hexagonal strontium aluminate in P6_3, free holes | HSE06 + SOC | Seebeck coefficient at 300 K (doping 1e+18 per cm³) 653 μV/K | Seebeck coefficient at 300 K (doping 1e+19 per cm³) 455 μV/K | Seebeck coefficient at 300 K (doping 1e+20 per cm³) 259 μV/K | Seebeck coefficient at 300 K (doping 1e+21 per cm³) 81 μV/K
Sc2CS in P6_3/mmc | r2SCAN meta-GGA | formation energy -1.5 eV/atom
Pd3CuAu4 in C2/m | r2SCAN meta-GGA | field gradient Vzz (Cu) 0.93 ×10²¹ V/m² | field gradient's asymmetry (Cu) 0.17 | quadrupole coupling size (Cu) 4.95 MHz | highest NQR line (Cu) 2.49 MHz
Al3Ga in Pmmm | r2SCAN meta-GGA | states at the Fermi level per eV per atom of its element (Ga 4s) 0.13 | states at the Fermi level per eV per atom of its element (Ga 4p) 0.22 | states at the Fermi level per eV per atom of its element (Al 3p) 0.23
IrRuCoW in Pmmm | r2SCAN meta-GGA | sizes of spin moments (with spin-orbit coupling, Co) 1.04 μB
Mo2CuCsO8 in P-3 | r2SCAN+U (remark: the magnetic order is undecided) | magnetic moment 0.2 μB/atom
Ge4SbTe5 in Immm | r2SCAN+rVV10 | electrons per atom (filled shells, Ge 4s) 1.9 | band centre from the Fermi level (filled shells, Ge 4s) -7.96 eV | electrons per atom (filled shells, Ge 4p) 2.2 | electrons per atom (filled shells, Sb 5s) 1.9 | band centre from the Fermi level (filled shells, Sb 5s) -9.38 eV | electrons per atom (filled shells, Sb 5p) 3.0
In2RhSc in I4/mmm | r2SCAN meta-GGA | nearest neighbours (Rh–In) 2.76 Å | nearest neighbours (Sc–Rh) 2.80 Å | nearest neighbours (In–In) 3.10 Å